A (0001) slab of BiGeTe3 (P-31m, trigonal) (terminated by 3 Te over Ge, from the bulk band edges) was studied in r2SCAN+rVV10, where its surface ionization potential (IP) equals 4.98 eV. BaNiScSe3 (C2/m, monoclinic) was studied in HSE, where its calculated bandgap equals 0.78 eV. Ag2In2Ga (C2/m, monoclinic) was studied in r²SCAN, where its Ag 4d partial density of states at the Fermi level per eV per Ag atom equals 0.059, its In 5s partial density of states at the Fermi level per eV per In atom equals 0.13, its In 5p partial density of states at the Fermi level per eV per In atom equals 0.31, its Ga 4s partial density of states at the Fermi level per eV per Ga atom equals 0.10 and its Ga 4p partial density of states at the Fermi level per eV per Ga atom equals 0.38. Within HSE06 + spin-orbit coupling, electrons in YCuOS (P4/nmm, tetragonal) is found to have a peak τ-scaled power factor σS²/τ at 300 K of 2.5 ×10¹⁰ W/(m K² s), a peak τ-scaled power factor σS²/τ at 600 K of 7.4 ×10¹⁰ W/(m K² s) and a peak τ-scaled power factor σS²/τ at 900 K of 19 ×10¹⁰ W/(m K² s). The hydrogen–yttrium complex (H_{i}–Y_{Hf}) in ordered Hf0.5Zr0.5O2 (Pc, monoclinic) (ordered alloy structure) was studied in PBE0, where its E_bind (Y_{Hf}^{0} + H_{i}^{+1} ⇌ (Y_{Hf}–H_{i})^{+1}, positive = bound) equals 0.07 eV, its E_bind (Y_{Hf}^{-1} + H_{i}^{+1} ⇌ (Y_{Hf}–H_{i})^{0}, positive = bound) equals 0.24 eV and its E_bind (Y_{Hf}^{-1} + H_{i}^{-1} ⇌ (Y_{Hf}–H_{i})^{-2}, positive = bound) equals 0.22 eV. Within r²SCAN, Eu2VSbO7 (Ima2, orthorhombic) is found to have a Eu 5d partial density of states at the Fermi level per eV per Eu atom of 0.063, a Eu 4f partial density of states at the Fermi level per eV per Eu atom of 3.86, a V 3d partial density of states at the Fermi level per eV per V atom of 1.23, a Sb 5s partial density of states at the Fermi level per eV per Sb atom of 0.008, a Sb 5p partial density of states at the Fermi level per eV per Sb atom of 0.019 and an O 2p partial density of states at the Fermi level per eV per O atom of 0.11. La2Pd4Sn3Sb (P-4m2) was studied in r²SCAN, where its crystal density equals 8.57 g cm⁻³. TlIn5S7 (P21/m, monoclinic) was studied in r²SCAN, where its number of electrons in occupied 3p states per S atom equals 4.6 and its VBM-referenced center of mass of the occupied S 3p partial DOS equals -2.76 eV. Within r2SCAN+rVV10, Ag3GeTe4 (Pm-3m, cubic) is found to have a shear modulus of elasticity of 26 GPa and a Young's modulus of 70 GPa. Ag6NiF8 (R-3, rhombohedral) was studied in r2SCAN+U, where its mean Ag Bader volume equals 17.1 Å3, its mean Ni Bader volume equals 8.3 Å3 and its mean F Bader volume equals 11.6 Å3. Within r2SCAN+rVV10, Fr4CdBi2 (R-3m, rhombohedral) is found to have a m_e* of 0.20 m0. CoPdPt (C2/m, monoclinic) was studied in r²SCAN, where its number of electrons in occupied 3d states per Co atom equals 7.6, its mean energy of the filled cobalt 3d states measured from the Fermi level equals -2.76 eV, its number of electrons in occupied 4d states per Pd atom equals 9.3, its mean energy of the filled palladium 4d states measured from the Fermi level equals -3.07 eV, its number of electrons in occupied 5d states per Pt atom equals 9.0 and its mean energy of the filled platinum 5d states measured from the Fermi level equals -3.49 eV. BaZr4(PO4)6 (R-3) was studied in r²SCAN, where its Fröhlich coupling constant α for electrons equals 11.0, its valence-band Fröhlich constant equals 16.5 and its ⟨ħω_LO⟩ equals 59 meV. The (110) surface of Nd3Ni2Sn7 (Cmmm) (no spin) was studied in r²SCAN, where its work function Φ equals 4.07 eV. La2O2Se (P-3m1, trigonal) was studied in HSE, where its calculated smallest direct gap equals 3.63 eV, its calculated SOC-corrected band gap equals 3.24 eV and its calculated lowest direct bandgap including spin-orbit interaction equals 3.49 eV. HfZr4Zn (P4/mmm, tetragonal) was studied in GGA-PBEsol, where its lowest zone-centre optic mode frequency (negative when imaginary) equals 51.19 cm-1. CaCrF6 (R-3) was studied in r2SCAN+U, where its crystal density equals 2.99 g cm⁻³ and its energy relative to the most stable decomposition products equals -20 meV atom⁻¹. Within r²SCAN, Sr2Pd2Zn15 (R-3m) is found to have an incompressibility of 78 GPa. A sheet of BiSb3SeTe5 (+1% in-plane uniaxial strain perpendicular to the shortest lattice vector) was studied in LDA (remark: doubtful), where its E_vac − E_CBM equals 4.72 eV. Ba2CuF6 (I4/mmm, tetragonal) was studied in r2SCAN shifted to the HSE06 gap, where its RI (long-wavelength limit) equals 1.57, its high-frequency dielectric constant ε_∞ equals 2.47, its 589 nm refractive index equals 1.59, its long-wavelength birefringence equals 0.040, its optical birefringence at 589 nm equals 0.056 and its ν_d equals 45. Mg2GeO4 (Pbam, orthorhombic) was studied in MACE-MPA-0 (machine-learned potential), where its ΔE_f equals -2.41 eV atom⁻¹. Within r2SCAN+rVV10, C13H15NOS2 (P21, monoclinic) is found to have an abs(C_Q) for N of 3.49 MHz and a max. NQR freq. (N) of 2.75 MHz. TiCuIn (P63/mmc, hexagonal) was studied in r²SCAN, where its site magnetic moment (max.) equals 0.74 Bohr magnetons, its J_s equals 0.00 T, its absolute value of the spin polarization at E_F equals 0.00 % and its energy advantage of parallel spin alignment over the best alternative arrangement equals -15 meV per magnetic atom. Substitutional cobalt on the gallium site in rock salt GaTe (Fm-3m, cubic) (1-in-16 replacement) was studied in HSE, where its energy of substitution equals 0.77 eV. Within r2SCAN+rVV10, C21H21OP (R3, rhombohedral) is found to have a valence-band hole effective mass within the ab plane of 5.3 m0 and a hole effective mass along c of 16 m0. orthorhombic perovskite SrZrO3 (Pnma, orthorhombic) ((001) biaxial strain, ε = -1%) was studied in evGW0@r2SCAN, where its calculated bandgap equals 5.70 eV. BaCu3Ga (Imma, orthorhombic) was studied in r²SCAN, where its mean Ba Bader volume equals 27.1 Å3, its mean Cu Bader volume equals 17.8 Å3 and its mean Ga Bader volume equals 20.3 Å3. Within TPSS, Pb2CdSeTe2 (C2/m, monoclinic) is found to have a calculated E_g (direct) of 0.826 eV. Within r2SCAN with HSE06 band edges, substitutional nickel on the magnesium site in clinoenstatite (MgSiO3) (P21/c, monoclinic) (Wyckoff 4e, x = 0.25, y = 0.65, z = 0.47) (remark: further charges may be stable) is found to have a zero-phonon line (ZPL) for electron capture at q = +1 of 5.49 eV, a reorganisation energy λ for electron capture by a centre of charge +1 of 1.18 eV, a mean energy of the phonons coupled to electron capture by a center of charge +1 of 88 meV, a lower bound on the electron–phonon coupling strength (Huang–Rhys S) for electron capture at defect charge +1 of 13.4, a classical nonradiative multiphonon (NMP) barrier for electron capture in charge state +1 of 3.93 eV and an emission peak energy for radiative electron capture in charge state +1 of 4.31 eV. Within HSE, substitutional chlorine on the oxygen site in SrRu2O6 (P-31m, trigonal) (1-in-18 replacement) is found to have a total spin moment m_s of the cell of 5 Bohr magnetons and a largest local spin magnetic moment μ_spin of 1.734 Bohr magnetons. Within r²SCAN, In5Pb3 (P4/mmm) is found to have a ΔE_f of 0.01 eV atom⁻¹. Within HSE06 + spin-orbit coupling, holes in cubic BaZrO3 (Pm-3m) is found to have a S (300 K, doping 1e+18 cm⁻³) of 735 μV/K, a S (300 K, doping 1e+19 cm⁻³) of 537 μV/K, a S (300 K, doping 1e+20 cm⁻³) of 341 μV/K and a S (300 K, doping 1e+21 cm⁻³) of 156 μV/K.